Within GFN1-xTB (tight binding), GeSi5 (Amm2) is found to have a conventional cell volume (Z = 4) of 536.6 Å³ and a volume per atom of 22.36 Å³.
FeNi8Ge2 (Immm) was studied in r2SCAN, where its unit cell volume equals 253.0 Å³, its number of formula units Z equals 2 and its volume per atom equals 11.50 Å³.
TiMoN2 (P-6) was studied in PET-OMat-S (machine-learned potential), where its unit cell volume (12 atoms) equals 127.3 Å³ and its volume per atom equals 10.60 Å³.
RbBaTeF (P4/nmm) was studied in PET-MAD-S 1.6+D3(BJ) (machine-learned potential), where its volume of the conventional unit cell equals 254.2 Å³ and its number of atoms in the cell equals 8.
AsSeCl (P2_1/m) was studied in rVV10, where its volume of the conventional unit cell equals 151.1 Å³, its number of formula units Z equals 2 and its volume per atom equals 25.18 Å³.
Within PBEsol, cubic calcium fluoride is found to have a volume of the unit cell (12 atoms) of 159.7 Å³.
Within PET-OMat-S (machine-learned potential), BaMoPO6 (P312) is found to have a unit cell volume of 127.4 Å³ and a number of formula units Z of 1.
TmMnSi (Pnma) was studied in r2SCAN, where its conventional cell volume (Z = 4) equals 219.4 Å³.